Computed values

Task: estimate the r²SCAN result for NiRh5In6 [P2/m].
Answer: energy above hull 30 meV/atom, cohesive energy 4.29 eV/atom, states at Fermi level 0.35 per eV per atom, unenhanced Sommerfeld coefficient 10.0 mJ/(mol K²) and density 10.73 g/cm³

Task: estimate the r²SCAN result for Ca4AmN5 [I4/m].
Answer: energy above hull 32 meV/atom, cohesive energy 4.43 eV/atom, states at Fermi level 0.29 per eV per atom, unenhanced Sommerfeld coefficient 6.8 mJ/(mol K²), density 5.40 g/cm³ and formation energy with spin-orbit coupling -1.057 eV/atom

Q: What does r²SCAN give for PdPt5P [P4/mmm]?
A: The energy above hull is 23 meV/atom, the cohesive energy is 5.35 eV/atom, the states at Fermi level is 0.74 per eV per atom, the unenhanced Sommerfeld coefficient is 12.18 mJ/(mol K²), the density is 17.31 g/cm³ and the formation energy with spin-orbit coupling is -0.208 eV/atom.

Q: What does r²SCAN give for Ni15Zn4Ga [P4/mmm]?
A: The energy above hull is 18 meV/atom, the cohesive energy is 4.06 eV/atom, the states at Fermi level is 0.63 per eV per atom, the unenhanced Sommerfeld coefficient is 29.6 mJ/(mol K²) and the density is 9.12 g/cm³.

Task: estimate the r²SCAN result for Ru2GaB [Cmcm].
Answer: energy above hull 0.0 meV/atom, cohesive energy 5.76 eV/atom, states at Fermi level 0.31 per eV per atom, unenhanced Sommerfeld coefficient 2.96 mJ/(mol K²) and density 9.93 g/cm³

Task: estimate the r2SCAN+rVV10 result for Ag3P2S8 [P-3m1].
Answer: energy above hull 95 meV/atom, cohesive energy 3.29 eV/atom, states at Fermi level 0.20 per eV per atom, unenhanced Sommerfeld coefficient 6.1 mJ/(mol K²) and density 3.33 g/cm³

Task: estimate the r²SCAN result for ScAg4Sn [P6/mmm].
Answer: energy above hull 105 meV/atom, cohesive energy 3.27 eV/atom, states at Fermi level 0.33 per eV per atom, unenhanced Sommerfeld coefficient 4.62 mJ/(mol K²), density 8.50 g/cm³ and formation energy with spin-orbit coupling -0.145 eV/atom

Task: estimate the r²SCAN result for VCu4Au5 [P4/mmm].
Answer: energy above hull 16 meV/atom, cohesive energy 3.81 eV/atom, states at Fermi level 0.37 per eV per atom, unenhanced Sommerfeld coefficient 8.8 mJ/(mol K²), density 14.44 g/cm³ and formation energy with spin-orbit coupling -0.086 eV/atom

Task: estimate the r²SCAN result for D03 Fe3Ni.
Answer: energy above hull 27 meV/atom, cohesive energy 4.70 eV/atom, states at Fermi level 0.69 per eV per atom, unenhanced Sommerfeld coefficient 6.56 mJ/(mol K²) and density 8.10 g/cm³

Task: estimate the r²SCAN result for La2Ni2Sn [P4/mbm].
Answer: energy above hull 68 meV/atom, cohesive energy 4.59 eV/atom, states at Fermi level 0.61 per eV per atom, unenhanced Sommerfeld coefficient 7.20 mJ/(mol K²), density 7.60 g/cm³ and formation energy with spin-orbit coupling -0.510 eV/atom

Task: estimate the r²SCAN result for ordered Sc3SiSe1.5S0.5 [C2/m].
Answer: energy above hull 19 meV/atom, cohesive energy 5.24 eV/atom, states at Fermi level 0.33 per eV per atom, unenhanced Sommerfeld coefficient 4.68 mJ/(mol K²) and density 4.10 g/cm³

Task: estimate the r²SCAN result for Zr2NiCu3Si4 [P-4m2].
Answer: energy above hull 0.0 meV/atom, cohesive energy 5.25 eV/atom, states at Fermi level 0.24 per eV per atom, unenhanced Sommerfeld coefficient 5.6 mJ/(mol K²) and density 6.43 g/cm³

Q: What does r²SCAN give for V2RhGa [Pmmn]?
A: The energy above hull is 48 meV/atom, the cohesive energy is 4.83 eV/atom, the states at Fermi level is 0.46 per eV per atom, the unenhanced Sommerfeld coefficient is 4.28 mJ/(mol K²) and the density is 8.30 g/cm³.

Q: What does r²SCAN give for SrY5Mg6 [Immm]?
A: The energy above hull is 34 meV/atom, the cohesive energy is 2.79 eV/atom, the states at Fermi level is 0.85 per eV per atom, the unenhanced Sommerfeld coefficient is 24.1 mJ/(mol K²) and the density is 3.23 g/cm³.

Q: What does r²SCAN give for Sr2AgGa4Ge3 [P-4m2]?
A: The energy above hull is 71 meV/atom, the cohesive energy is 3.30 eV/atom, the states at Fermi level is 0.30 per eV per atom, the unenhanced Sommerfeld coefficient is 7.1 mJ/(mol K²) and the density is 5.96 g/cm³.

Q: What does r²SCAN give for SrPt6Ga12 [R-3m]?
A: The energy above hull is 55 meV/atom, the cohesive energy is 4.31 eV/atom, the states at Fermi level is 0.16 per eV per atom, the unenhanced Sommerfeld coefficient is 7.4 mJ/(mol K²), the density is 10.61 g/cm³ and the formation energy with spin-orbit coupling is -0.612 eV/atom.